Simulation summary

Formula & Space group & Theory & Remark & Magnetic moment per formula unit [μB] \\
\hline
rhombohedral PbRuO$_{3}$ & R3m, No. 160 & WC & not the ground state & 1.45 \\
InSeBr & R3m & r²SCAN+rVV10 & - & 0.00 \\
orthorhombic Na$_{2}$MnF$_{4}$ & Pbam, No. 55 & r²SCAN+U & the magnetic order is undecided & 0.00 \\
tetragonal LaNbMnGe$_{2}$ & I$\bar{4}$m2, No. 119 & rev-vdW-DF2 & - & 1.89 \\